Calculated properties

[r²SCAN with HSE06 band edges] Sr6Sc2Al4O15 (C2), Mg on Sc's site: no-phonon line energy for electron trapping by the defect in charge state 0 = 4.47 eV, dFC (electron capture, initial charge state 0) = 1.34 eV, mean energy of the phonons coupled to electron capture by a center of charge 0 = 57 meV, lower limit of the Huang-Rhys parameter for electron capture at q = 0 = 23.7, classical barrier height Eb for radiationless electron capture at defect charge 0 = 1.81 eV, vertical emission energy for radiative electron capture by the 0 state = 3.12 eV
[r²SCAN+rVV10 with HSE06 band edges] ZnSnSbAs (Cc, monoclinic), Nb_Sn: zero-phonon line energy E_ZPL for capture of a hole by the defect with charge -1 = 0.33 eV, dFC (hole capture, initial charge state -1) = 0.08 eV, peak photon energy emitted if hole capture by the -1 charge state is radiative = 0.24 eV, PL FWHM (300 K, hole capture, initial charge -1) = 0.16 eV
[r²SCAN with HSE06 band edges] beta-tungstia (Pbcn, orthorhombic), S_O, Wyckoff position 8d at (0.22, 0.49, 0.01) (remark: further charges may be stable): zero-phonon line energy E_ZPL for capture of a hole by the defect with charge 0 = 2.17 eV, dFC (hole capture, initial charge state 0) = 1.00 eV, ⟨ħω⟩ (h⁺ capture, initial q = 0) = 58 meV, lower bound on the HR factor for hole capture at charge 0 = 17.1, crossing-point barrier for nonradiative multiphonon hole capture by the center in charge state 0 = 0.35 eV, peak photon energy emitted if hole capture by the 0 charge state is radiative = 1.18 eV
[r²SCAN with HSE06 band edges] cadmium beryllium sulfide (CdBeS₂) (Pna2₁, orthorhombic), V_Be (remark: further charges may be stable): no-phonon line energy for electron trapping by the defect in charge state -1 = 2.07 eV, dFC (electron capture, initial charge state -1) = 0.52 eV, mean energy of the phonons coupled to electron capture by a center of charge -1 = 37 meV, lower limit of the Huang-Rhys parameter for electron capture at q = -1 = 13.9, classical barrier height Eb for radiationless electron capture at defect charge -1 = 1.16 eV, vertical emission energy for radiative electron capture by the -1 state = 1.55 eV